First-principles data

Sr2ZnSi2O7 (P-421m), Sr vacancy, in the growth that favours it most; r²SCAN with HSE06 band edges (remark: further charges may be stable); formation energy at the VBM for charge state -1 5.11 eV; formation energy at the VBM for charge state -2 7.07 eV
triclinic Sr3Ga4O9 (P-1), substitutional Si impurity at the Ga site, site 2i at 0.25 0.75 0.44, in the growth that favours it most; r²SCAN with HSE06 band edges; formation energy at the VBM for charge state +1 -2.89 eV; formation energy at the VBM for charge state 0 1.69 eV
β-YDS (C2/m), substitutional P impurity at the Si site, in the growth that favours it most; r²SCAN with HSE06 band edges; formation energy at the VBM for charge state +1 -3.14 eV; formation energy at the VBM for charge state -1 7.37 eV
hexagonal lanthanum(III) oxide (P-3m1), As interstitial, in the growth that favours it most; r²SCAN with HSE06 band edges (remark: further charges may be stable); formation energy at the VBM for charge state -1 7.54 eV; formation energy at the VBM for charge state -2 11.72 eV; formation energy at the VBM for charge state -3 14.91 eV
orthorhombic BaYCuTe3 (Cmcm), Ba monovacancy, in the growth that favours it most; r²SCAN+rVV10 with HSE06 band edges; formation energy at the VBM for charge state 0 1.29 eV; formation energy at the VBM for charge state -1 1.31 eV; formation energy at the VBM for charge state -2 1.41 eV
columbite-type zinc metavanadate, substitutional Nd impurity at the Zn site, in the growth that favours it most; r²SCAN with HSE06 band edges; formation energy at the VBM for charge state +1 -0.89 eV; formation energy at the VBM for charge state 0 1.98 eV
orthorhombic Rb2ZnH4 (Pnma), substitutional Sr impurity at the Rb site, site 4c at 0.02 0.25 0.18, in equilibrium with the phases into which the crystal would decompose; r²SCAN with HSE06 band edges; formation energy at the VBM for charge state +1 -1.82 eV; formation energy at the VBM for charge state -1 7.78 eV
rhombohedral octalithium plumbate (R-3), Li self-interstitial, in the growth that favours it most; r²SCAN with HSE06 band edges (remark: further charges may be stable); formation energy at the VBM for charge state +1 -1.25 eV; formation energy at the VBM for charge state -1 6.29 eV
T2-MgAl2C2 (P-3m1), C monovacancy, in the growth that favours it most; r²SCAN with HSE06 band edges; formation energy at the VBM for charge state +2 -0.32 eV; formation energy at the VBM for charge state +1 1.38 eV; formation energy at the VBM for charge state 0 3.26 eV; formation energy at the VBM for charge state -1 5.48 eV; formation energy at the VBM for charge state -2 7.83 eV; formation energy at the VBM for charge state -3 10.79 eV
tetragonal rutile stannic oxide, substitutional Ta impurity at the Sn site, in the growth that favours it most; r²SCAN with HSE06 band edges (remark: further charges may be stable); formation energy at the VBM for charge state +1 -2.73 eV; formation energy at the VBM for charge state 0 0.09 eV
ferroelectric LN, substitutional H impurity at the O site, in the growth that favours it most; r²SCAN with HSE06 band edges (remark: further charges may be stable); formation energy at the VBM for charge state +1 -2.05 eV; formation energy at the VBM for charge state -1 7.53 eV
tetragonal MgCd2ZnSe4 (I-4), Cd monovacancy, site 2c at 0 0.5 0.25, in the growth that favours it most; r²SCAN+rVV10 with HSE06 band edges; formation energy at the VBM for charge state +2 1.51 eV; formation energy at the VBM for charge state 0 2.56 eV; formation energy at the VBM for charge state -1 2.85 eV; formation energy at the VBM for charge state -2 4.13 eV